Calculated properties

monoclinic ZrMo2O8 (zirconium molybdenum oxide) (space group C2/m) by r²SCAN+D3(BJ) => cell volume 319.6 Å³, number of formula units Z 2, volume per atom 14.53 Å³
rhombohedral Cd2Pb2S3Te (space group R3m) by DFT (PBEsol) => volume of the conventional unit cell (hexagonal axes) 738.7 Å³, number of formula units Z 3
rhombohedral N (space group R-3c) by HSE06+D3 (remark: doubtful: two programs disagree under rev-vdW-DF2) => unit cell volume (hexagonal axes) 1010 Å³, number of atoms in the cell 48
monoclinic AlLuO2F2 (space group C2/c) by DFT (r2SCAN) => volume of the conventional unit cell 258.0 Å³, number of atoms in the cell 24
Cd7S2SeTe4 (space group R3m) by SevenNet-l3i5 (machine-learned potential) => unit cell volume (hexagonal axes) 1077 Å³, number of formula units Z 3
tetragonal Li-Ni-Al compound LiNi2Al (space group I4/mmm) by DFT (r2SCAN) => unit cell volume 89.04 Å³, number of atoms in the cell 8
orthorhombic Zr-Hg-Cd compound ZrHgCd2 (space group Cmcm) by DFT (PBE) => unit-cell volume 343.2 Å³, number of formula units Z 4, volume per atom 21.45 Å³
hexagonal Ca4Nb2Se9 (calcium niobium selenide) (space group P63/m) by DFT (PBEsol) => unit cell volume 817.2 Å³, number of formula units Z 2
Na4Pu3SbS8 (space group R-3m) by DFT (r2SCAN) => conventional cell volume (hexagonal axes) 1133 Å³, number of formula units Z 3
orthorhombic Pt-Ni compound Pt5Ni (space group Cmmm) by SevenNet-0 (machine-learned potential) => unit cell volume 179.8 Å³, number of atoms in the cell 12
AuCd (space group P6/mmm) by DFT (r2SCAN) => unit cell volume (Z = 3) 132.7 Å³, volume per atom 22.12 Å³
monoclinic Ta-Au compound Ta5Au (space group C2/m) by DFT (PBEsol) => volume of the conventional unit cell (12 atoms) 210.2 Å³
cubic Ti-Ir-Ag compound Ti6IrAg (space group Pm-3) by DFT (PBEsol) => unit cell volume (Z = 1) 125.4 Å³
BaPdAg2In4 (space group R-3m) by PET-MAD-S 1.6 (machine-learned potential) => cell volume V (hexagonal axes) 588.1 Å³, number of formula units Z 3
tetragonal BaPbHf2O6 (barium lead hafnium oxide) (space group P4/mmm) by DFT (PBE) => conventional cell volume (10 atoms) 145.8 Å³, volume per atom 14.58 Å³
cubic LiCo2S4 (lithium cobalt sulfide) (space group Fd-3m) by DFT (r2SCAN) => cell volume V (56 atoms) 875.8 Å³
Ru2PtNiAl4 (space group R-3m) by DFT (PBEsol) => unit-cell volume (hexagonal axes) 311.6 Å³, number of formula units Z 3
monoclinic Sr2MgReO6 (strontium magnesium rhenium oxide) (space group C2/m) by DFT (PBE) => unit cell volume 251.8 Å³, number of formula units Z 2, volume per atom 12.59 Å³
Y6NbSe12 (space group R-3) by MACE-MPA-0 (machine-learned potential) => volume of the unit cell (hexagonal axes, 57 atoms) 1544 Å³
BiMnRhSe4 (space group C2/m) by r²SCAN+rVV10 => unit cell volume (28 atoms) 602.8 Å³
trigonal NbSi2C3 (space group P3m1) by PET-OMat-S (machine-learned potential) => unit cell volume 70.74 Å³, number of formula units Z 1, volume per atom 11.79 Å³
monoclinic LaInSe3 (lanthanum indium selenide) (space group P21/m) by DFT (PBEsol) => conventional cell volume 287.5 Å³, number of atoms in the cell 10
PbCdSSe (space group P3m1) by DFT (r2SCAN) => unit cell volume (4 atoms) 113.9 Å³
orthorhombic HfLuBa2HO5 (space group Cmcm) by DFT (r2SCAN) => unit cell volume (Z = 4) 601.2 Å³
Sc3InAl2N6 (space group C2) by DFT (LDA) => volume of the conventional unit cell (Z = 2) 245.6 Å³, volume per atom 10.23 Å³
SrMg2Ag (space group Cmcm) by DFT (PBEsol) => unit cell volume (16 atoms) 418.6 Å³
Fe7Co (space group Im-3m) by DFT (PBE) => conventional cell volume (16 atoms) 185.2 Å³, volume per atom 11.57 Å³
SbOSeCl7 (space group P1) by r²SCAN+D4 => volume of the conventional unit cell (10 atoms) 269.5 Å³
zinc-blende BP (space group F-43m) by PET-OMat-S (machine-learned potential) => unit cell volume (8 atoms) 93.94 Å³, volume per atom 11.74 Å³
wurtzite InN by DFT (PBEsol) => conventional cell volume (4 atoms) 61.59 Å³
orthorhombic PBrF2 (space group Pnma) by r²SCAN+D4 => unit cell volume (16 atoms) 365.9 Å³
tetragonal KLi2F3 (potassium lithium fluoride) (space group I4/mmm) by PET-MAD-S 1.6 (machine-learned potential) => cell volume 136.6 Å³, number of formula units Z 2, volume per atom 11.38 Å³